Within HSE06, MgAl2O4 in Cmce is found to have a unit-cell volume (28 atoms) of 287.4 Å³ and a volume per atom of 10.26 Å³. Sr2Pt3ZnGe4 in P-4m2 was studied in r²SCAN, where its unit-cell volume equals 197.3 Å³ and its number of atoms in the cell equals 10. Within HSE06, PdTiF6 in R-3 is found to have a unit-cell volume (hexagonal axes, Z = 3) of 367.2 Å³ and a volume per atom of 15.30 Å³. Within MS1, Y3Se2 in R-3m is found to have a unit-cell volume (hexagonal axes, 15 atoms) of 403.2 Å³. Within rVV10, Lu2BiSbO6 in R3 is found to have a unit-cell volume (hexagonal axes, 30 atoms) of 471.4 Å³. MgCu2-type LuAl2 was studied in PBEsol, where its unit-cell volume equals 452.5 Å³ and its number of formula units Z equals 8. Ta2Nb3Au in Cmmm was studied in HSE06, where its unit-cell volume (Z = 2) equals 212.3 Å³ and its volume per atom equals 17.69 Å³. Within r²SCAN, Sn3Ge4 in C2/m is found to have a unit-cell volume (28 atoms) of 781.5 Å³. Within HSE12, Ti2V3Ni in R-3m is found to have a unit-cell volume (hexagonal axes, Z = 3) of 248.7 Å³. SrMgPdGe2 in I-4m2 was studied in r²SCAN, where its unit-cell volume (Z = 2) equals 207.9 Å³ and its volume per atom equals 20.79 Å³. Within PBEsol, Hf3Zr3CoIn2 in P-62m is found to have a unit-cell volume (Z = 1) of 183.8 Å³ and a volume per atom of 20.42 Å³. MgSn2Zn3S3Se3 in P31m was studied in PBE+D3(BJ), where its unit-cell volume equals 300.0 Å³ and its number of formula units Z equals 1. CaCdAsH in R-3m was studied in r²SCAN, where its unit-cell volume (hexagonal axes, Z = 6) equals 481.9 Å³ and its volume per atom equals 20.08 Å³. B11 ZrAg was studied in r2SCAN+D4, where its unit-cell volume (Z = 2) equals 79.44 Å³. Ga2AlB2N5 in R3m was studied in r²SCAN, where its unit-cell volume (hexagonal axes, 30 atoms) equals 270.9 Å³. Na3LiO4 in Amm2 was studied in PBEsol, where its unit-cell volume equals 221.6 Å³ and its number of formula units Z equals 2. Within HSE06, Zn2Ge5(NH2)4S10 in I-4 is found to have a unit-cell volume of 1826 Å³, a number of formula units Z of 2 and a volume per atom of 31.48 Å³. Within r²SCAN, In3GaP4 in P-43m is found to have a unit-cell volume of 194.7 Å³ and a number of formula units Z of 1. KTlCdSnTe4 in I222 was studied in PBEsol, where its unit-cell volume (16 atoms) equals 511.0 Å³ and its volume per atom equals 31.94 Å³. tin carbide (SnC) in I-4m2 was studied in PBEsol, where its unit-cell volume (20 atoms) equals 328.8 Å³. Within PET-MAD-S 1.6 (machine-learned potential), sodium hexafluorohafnate (Na2HfF6) in P-31m is found to have a unit-cell volume (9 atoms) of 122.8 Å³ and a volume per atom of 13.64 Å³. Within r2SCAN+rVV10, Cd2ZnTe3 in Imm2 is found to have a unit-cell volume (Z = 2) of 387.5 Å³. Within PBEsol, Sn2Ge3Se2Te3 in Imm2 is found to have a unit-cell volume (20 atoms) of 528.8 Å³. Within PET-OMat-S (machine-learned potential), Lu2ZrP3 in I4/mmm is found to have a unit-cell volume (12 atoms) of 241.4 Å³ and a volume per atom of 20.11 Å³. Within PBE+U, KAgV2O6 in C2/c is found to have a unit-cell volume (Z = 4) of 645.2 Å³ and a volume per atom of 16.13 Å³. HgIn4As4Se in R3m was studied in PET-MAD-S 1.6 (machine-learned potential), where its unit-cell volume (hexagonal axes, Z = 3) equals 859.2 Å³. Within r²SCAN, Rh2CrAl in Fm-3m is found to have a unit-cell volume of 216.8 Å³, a number of formula units Z of 4 and a volume per atom of 13.55 Å³. CuBr2Cl5 in P2_1/m was studied in r2SCAN+rVV10, where its unit-cell volume equals 437.3 Å³ and its number of atoms in the cell equals 16. Within MACE-MPA-0 (machine-learned potential), TiAlMo12 in P2/m is found to have a unit-cell volume of 219.1 Å³, a number of formula units Z of 1 and a volume per atom of 15.65 Å³. Sb2SnTeSe4 in P1 was studied in rev-vdW-DF2, where its unit-cell volume (8 atoms) equals 263.2 Å³ and its volume per atom equals 32.90 Å³. TiPt2Se6 in P-3m1 was studied in PBE+D3(BJ), where its unit-cell volume equals 184.4 Å³ and its number of atoms in the cell equals 9. ordered Ga0.6Al0.4P in R3m was studied in SevenNet-0 (machine-learned potential), where its unit-cell volume (hexagonal axes) equals 626.1 Å³ and its number of atoms in the cell equals 30.